Simulation summary

Task: estimate the DFT-r2SCAN result for tetragonal Ag₄CaSc₃ in P4/mmm, tetragonal.
Answer: states at the Fermi level per eV per atom of its element (Ca 3d) 0.43, states at the Fermi level per eV per atom of its element (Sc 3d) 1.12 and states at the Fermi level per eV per atom of its element (Ag 4d) 0.061

Task: estimate the DFT-r2SCAN result for tetragonal Ga₃MgY₄ in P4/mmm, tetragonal.
Answer: field gradient Vzz (Y) -0.58 ×10²¹ V/m², field gradient's asymmetry (Y) 0.29, field gradient Vzz (Mg) 0.36 ×10²¹ V/m², field gradient's asymmetry (Mg) 0.00, quadrupole coupling size (Mg) 1.76 MHz and highest NQR line (Mg) 0.527 MHz

Task: estimate the r²SCAN+U result for a randomly substituted solid solution of Mg(VₓAl₁₋ₓ)₂O₄ (x = 0.75) in I4₁/a, tetragonal.
Answer: mean sizes of spin moments in atomic spheres (V) 1.51 μB

Q: What does r²SCAN+U give for rhombohedral F₆NiPd in R3̄, rhombohedral?
A: The formation energy is -1.80 eV/atom.

Task: estimate the DFT-r2SCAN result for Ti3PdN in Cmcm.
Answer: field gradient Vzz (N) 0.31 ×10²¹ V/m², field gradient's asymmetry (N) 0.85, quadrupole coupling size (N) 0.152 MHz and highest NQR line (N) 0.147 MHz

Q: What does DFT-r2SCAN give for Ti3Si in I-4?
A: The shear modulus is 65.4 GPa, the Young's modulus is 168 GPa, the Poisson ratio is 0.28, the density is 4.38 g/cm³, the hydrostatic bulk modulus is 130 GPa and the universal anisotropy index is 0.24.

Task: estimate the DFT-r2SCAN result for hexagonal Ga₃Ge₂Y₃Zn in P6̄2m, hexagonal.
Answer: plasma frequency 2.87 eV, rms Fermi velocity 4.44 ×10⁵ m/s, resistivity times mean free path 28.8 ×10⁻¹⁶ Ω m², lowest plasma frequency 2.76 eV, highest plasma frequency 2.93 eV and resistivity times mean free path along best axis 28.3 ×10⁻¹⁶ Ω m²

Task: estimate the r²SCAN+U result for monoclinic AgC₂NiO₆ in C2/c, monoclinic.
Answer: elastic constant (C44) 29.3 GPa, elastic constant (C55) 51.1 GPa, elastic constant (C66) 38.2 GPa, elastic constant (C15) 23.7 GPa, elastic constant (C25) 12.7 GPa and elastic constant (C35) 45.1 GPa

Q: What does r²SCAN+rVV10 with HSE06 band edges give for a F substitutional on Te in orthorhombic Cd₃S₂Te in Fdd2, orthorhombic (in the growth that favours it most)?
A: The formation energy with Fermi level in mid gap is 0.73 eV.

Q: What does HSE06 + SOC give for holes in Y3CuGeSe7 in P63?
A: The highest power factor over relaxation time (with a coefficient of at least 100 microvolt per K, 300 K) is 4.0 ×10¹⁰ W/(m K² s).

Q: What does DFT-r2SCAN give for hexagonal Hg₅Ra in P6/mmm, hexagonal?
A: The mean Bader basin volume (Ra) is 31.4 Å³ and the mean Bader basin volume (Hg) is 29.5 Å³.

Q: What does DFT-r2SCAN give for Sr2BiV3O11 in P-1?
A: The static dielectric constant is 17.1.

Q: What does DFT-PBEsol give for tetragonal ScYZn₂ in P4/mmm, tetragonal (remark: doubtful)?
A: The resistivity times mean free path, ρλ (along c) is 23.68 10⁻¹⁶ Ω m².

Q: What does SevenNet-l3i5 (machine-learned potential) give for the neutral Ag self-interstitial in triclinic Ag₃AsO₄ in P1̄, triclinic (32-atom cell, from the pure elements)?
A: The formation energy is 1.03 eV.

Q: What does DFT-r2SCAN give for MnPd4Ag3 in I4/mmm?
A: The resistivity times mean free path along worst axis is 14.9 ×10⁻¹⁶ Ω m² and the spin polarisation of current is 40 %.

Q: What does DFT-r2SCAN give for cubic CuNTi₃ in Pm3̄m, cubic?
A: The elastic constant (C11) is 375 GPa, the elastic constant (C12) is 86.2 GPa and the elastic constant (C44) is 92.7 GPa.

Task: estimate the r²SCAN+rVV10 result for monoclinic Cu₂K₂Te₄U in C2/m, monoclinic.
Answer: electrons per atom (filled shells, K 3p) 6.0, band centre from the Fermi level (filled shells, K 3p) -14.90 eV, electrons per atom (filled shells, Cu 3d) 9.8, band centre from the Fermi level (filled shells, Cu 3d) -2.57 eV, electrons per atom (filled shells, U 6d) 2.5 and electrons per atom (filled shells, U 5f) 3.0

Q: What does DFT-r2SCAN give for orthorhombic O₄Sc₂Sr in Cmcm, orthorhombic?
A: The mean Bader charge (Sr) is 1.57 e, the mean Bader charge (Sc) is 2.06 e and the mean Bader charge (O) is -1.42 e.

Q: What does r²SCAN with HSE06 band edges give for a Sb substitutional on Sn in rhombohedral B₂CaO₆Sn in R3̄, rhombohedral (in the growth that favours it most)?
A: The formation energy with Fermi level at valence band top (charge +1) is -3.07 eV and the formation energy with Fermi level at valence band top (charge -1) is 5.03 eV.

Q: What does DFT-r2SCAN give for tetragonal BaGe₂RhRu in I4̄m2, tetragonal (remark: metallic, and in good metals electrons carry most of the heat)?
A: The bulk over shear modulus is 1.44, the longitudinal sound speed is 4.20 km/s, the transverse sound speed is 2.52 km/s, the mean sound speed is 2.79 km/s, the Debye temperature is 300 K and the minimum lattice thermal conductivity is 0.67 W/(m K).

Task: estimate the HSE06 + SOC result for conduction-band electrons in rhombohedral GeSb₂Se₄ in R3m, rhombohedral.
Answer: highest power factor over relaxation time (300 K) 11 ×10¹⁰ W/(m K² s), highest power factor over relaxation time (600 K) 32 ×10¹⁰ W/(m K² s) and highest power factor over relaxation time (900 K) 54 ×10¹⁰ W/(m K² s)

Task: estimate the DFT-r2SCAN result for rhombohedral YbCmO₄ in R3̄m, rhombohedral.
Answer: mean Bader basin volume (Yb) 11.7 Å³, mean Bader basin volume (Cm) 14.2 Å³ and mean Bader basin volume (O) 12.3 Å³

Q: What does DFT-r2SCAN give for K3CeNp2O9 in Cm?
A: The formation energy is -2.98 eV/atom.

Q: What does PBEsol+DMFT give for a neutral missing N atom in hexagonal CMoNTi in P6₃mc, hexagonal (32-atom cell)?
A: The largest lasting moment of a d shell in the paramagnet is 0.245 μB and the largest instantaneous moment of a d shell is 1.735 μB.

Task: estimate the r²SCAN + SOC result for rhombohedral InSe₂Y in R3̄m, rhombohedral (remark: The undoped crystal's own electrons and holes change the coefficient by 10 μV/K or more up to 10¹⁸ per cm³ at 900 K, and the second set's often at heavier doping and lower temperature too. Those values hang on the gap, and on giving electrons and holes the same relaxation time. r2SCAN usually makes a gap too narrow. HSE06 gives these bands a gap of 1.15 eV).
Answer: undoped Seebeck coefficient (600 K) 347 μV/K and undoped Seebeck coefficient (900 K) 220 μV/K

Task: estimate the DFT-HSE06 result for holes in antiperovskite AlCEr₃.
Answer: highest power factor over relaxation time (300 K) 4.8 ×10¹⁰ W/(m K² s), highest power factor over relaxation time (600 K) 16 ×10¹⁰ W/(m K² s) and highest power factor over relaxation time (900 K) 24 ×10¹⁰ W/(m K² s)

Q: What does DFT-r2SCAN give for a self-trapped electron in MgZnO2 in P3m1 (remark: no self-trapped carrier was found)?
A: The trapping energy is 0.00 eV.

Task: estimate the DFT-r2SCAN result for orthorhombic CuMg₂Pd₅ in Pbam, orthorhombic.
Answer: formation energy -0.47 eV/atom

Task: estimate the DFT (LDA) result for orthorhombic ordered Sn₀.₂₅Ge₀.₇₅Te in Pmmm, orthorhombic (remark: doubtful: it includes the strain energy of another functional's geometry).
Answer: formation energy -0.10 eV/atom

Q: What does DFT-r2SCAN give for hexagonal AsAuLa in P6₃/mmc, hexagonal?
A: The sunlight absorbed by an opaque piece is 53 %, the daylight through a 10 nm film is 31 %, the width of hyperbolic range is 0.00 eV and the mean interband ε2 from 800 to 2500 nm is 18.

Task: estimate the DFT-r2SCAN result for Y3Ni2Si4 in C2/m.
Answer: states at the Fermi level 0.43 per eV per atom

Task: estimate the DFT-r2SCAN result for Zr2GaP in Cmcm.
Answer: shear modulus 64.5 GPa, Young's modulus 166 GPa, Poisson ratio 0.29, density 6.20 g/cm³, hydrostatic bulk modulus 128 GPa and universal anisotropy index 1.7